Q: What does r2SCAN+rVV10 give for PuSe$_2$Cl$_4$ [P$\bar{1}$]?
A: The field gradient Vzz (Se) is 38.0 ×10²¹ V/m² and the field gradient's asymmetry (Se) is 0.54.

Q: What does r2SCAN+rVV10 give for LaGaF [R$\bar{3}$m]?
A: The density is 6.21 g/cm³, the energy above competing phases is 46 meV/atom and the cohesive energy is 5.12 eV/atom.

Task: estimate the r2SCAN result for Mg$_3$Au$_2$Zn$_3$ [Cmcm].
Answer: states at the Fermi level 0.31 per eV per atom

Task: estimate the r2SCAN result for Ca$_7$H$_{12}$I$_2$ [P$\bar{6}$].
Answer: energy above hull 47 meV/atom, cohesive energy 2.95 eV/atom, density 2.95 g/cm³ and formation energy with spin-orbit coupling -0.800 eV/atom

Task: estimate the r2SCAN+rVV10 result for the (110) surface plane of CdSnP$_2$ chalcopyrite (outermost layer CdSnP$_2$, subsurface CdSnP$_2$).
Answer: tensile surface stress averaged over directions 0.6 N/m

Q: What does r2SCAN+rVV10 give for Ba$_2$GeAs$_2$ [P2$_1$/c] (evaluated at temperature T = 600 K)?
A: The frequency below which heat is carried in 100 nm grains (50%) is 37 cm-1 and the frequency below which heat is carried in 100 nm grains (90%) is 83 cm-1.

Q: What does r2SCAN+rVV10 give for CdIn$_2$F$_4$ [I4/mmm]?
A: The electron effective mass is 0.28 m_e.

Q: What does r2SCAN give for La3Cu4Ga7 [C2/m]?
A: The resistivity times mean free path along worst axis is 29.3 ×10⁻¹⁶ Ω m².

Task: estimate the PBEsol result for TiCo$_7$ [P$\bar{6}$m2] (under biaxial strain of +1.5% in the (0001) plane) (remark: doubtful).
Answer: magnetic moment 1.05 μB/atom

Task: estimate the r2SCAN result for TbNiGe [Pnma].
Answer: elastic constant (C44) 78.0 GPa, elastic constant (C55) 66.1 GPa and elastic constant (C66) 60.5 GPa

Task: estimate the r2SCAN+U+rVV10 result for RbBiVI6 [P312].
Answer: distance to the next valence band of its spin 0.00 eV

Q: What does r2SCAN give for Mo$_5$Mn$_5$Si$_6$ [Amm2] (remark: metallic, and in good metals electrons carry most of the heat)?
A: The bulk over shear modulus is 1.68, the longitudinal sound speed is 6.79 km/s, the transverse sound speed is 3.92 km/s, the mean sound speed is 4.35 km/s, the Debye temperature is 548 K and the minimum lattice thermal conductivity is 1.5 W/(m K).

Q: What does HSE06 give for the titanium–zirconium complex (Ti$_\text{Hf}$–Zr$_\text{Hf}$) in ferroelectric orthorhombic HfO$_2$?
A: The transition level above valence band (-1/-2) is 5.18 eV and the transition level below conduction band (-1/-2) is 0.90 eV.

Task: estimate the r2SCAN result for Sr$_3$Rh$_2$Sn$_4$ [C2/m].
Answer: elastic constant (C11) 68.4 GPa, elastic constant (C12) 48.5 GPa, elastic constant (C13) 26.9 GPa, elastic constant (C22) 104 GPa, elastic constant (C23) 29.2 GPa and elastic constant (C33) 109 GPa

Q: What does r2SCAN give for Mg$_3$Hf$_2$Zr$_2$ [Cmmm]?
A: The unscreened plasma energy of free electrons is 3.52 eV, the least unscreened plasma energy over polarisations is 2.25 eV, the lowest plasmon is 13.39 eV, the plasmonic quality −ε1/ε2 at 633 nm is 0.37, the sunlight absorbed by an opaque piece is 34 % and the daylight through a 10 nm film is 16 %.

Q: What does PBEsol give for Mg$_6$SSe$_5$ [C2/m] (remark: doubtful)?
A: The electron effective mass is 0.29 m_e.

Q: What does a dielectric-dependent hybrid+SOC give for a K$_{0.5}$Ag$_{0.5}$SbO$_3$/CaSnO$_3$ heterostructure, pseudomorphic on SrTiO$_3$(001)?
A: The hole barrier from the first layer into the second is 1.21 eV, the calculated first layer's gap is 1.16 eV and the calculated second layer's gap is 5.19 eV.

Task: estimate the r2SCAN+rVV10 result for a 2D sheet of Tl$_2$O.
Answer: ionization potential 5.06 eV

Q: What does MACE-MPA-0+D3(BJ) (machine-learned potential) give for Cs$_2$MnF$_4$ [Fmmm]?
A: The volume is 20.5 Å³/atom.

Q: What does r2SCAN give for Zn$_3$(AsO$_4$)(BO$_3$) [Pna2$_1$]?
A: The magnetic moment is 0.00 μB/atom.

Task: estimate the r2SCAN result for RhPt$_9$In$_2$ [P4/mmm].
Answer: mean Bader basin volume (Rh) 13.5 Å³, mean Bader basin volume (Pt) 16.7 Å³ and mean Bader basin volume (In) 12.7 Å³

Q: What does r2SCAN give for Ba$_5$HfN$_4$F$_2$ [Amm2]?
A: The mean Bader charge (Ba) is 1.38 e, the mean Bader charge (Hf) is 2.20 e, the mean Bader charge (N) is -1.84 e and the mean Bader charge (F) is -0.88 e.

Task: estimate the r2SCAN+rVV10 result for Pb$_5$HfO$_8$ [P2$_1$2$_1$2].
Answer: formation energy -1.76 eV/atom

Task: estimate the r2SCAN+U result for PbNiF6 [R-3] (at 300 K).
Answer: median free path (heat carriers) 26 nm, median speed (heat carriers) 2.6 km/s and median lifetime (heat carriers) 10 ps